r²SCAN+rVV10 run on VHf₂Se₆ [P3̄1m] finished: cell volume V (Z = 1) = 213.0 Å³
DFT (r2SCAN) run on Rb₃KZn₂Pb₂ [Pm] finished: cell volume V (8 atoms) = 316.6 Å³
rev-vdW-DF2 run on La₂TeI₂ [R3̄m] finished: cell volume V (hexagonal axes, Z = 3) = 573.0 Å³
rVV10 run on Cu₂MnAl Heusler alloy finished: cell volume V = 209.8 Å³, number of formula units Z = 4, volume per atom = 13.11 Å³
rev-vdW-DF2 run on CuAgC8P6 [Cm] finished: cell volume V (32 atoms) = 603.2 Å³, volume per atom = 18.85 Å³
PET-OMAD-S (machine-learned potential) run on Cu₂SiS₂Se [Imm2] finished: cell volume V = 217.5 Å³, number of atoms in the cell = 12
DFT (PBE) run on Rb2Pt3S4 [Fmmm] finished: cell volume V = 946.6 Å³, number of formula units Z = 4
AM05 run on AgCuIn2Se4 [I-4] finished: cell volume V (16 atoms) = 425.4 Å³
DFT (PBEsol) run on NpAu₂Ge₂ [Fmmm] (remark: not the ground state) finished: cell volume V = 383.7 Å³, number of atoms in the cell = 20
r²SCAN+rVV10 run on KBaCu₂P₂ [P3̄m1] finished: cell volume V = 135.5 Å³, number of atoms in the cell = 6, volume per atom = 22.59 Å³
DFT (PBE) run on Al₂AsSb [P3m1] finished: cell volume V = 107.0 Å³, number of formula units Z = 1
DFT (r2SCAN) run on HfMn₆GaGe₅ [P6̄m2] finished: cell volume V (13 atoms) = 183.4 Å³, volume per atom = 14.11 Å³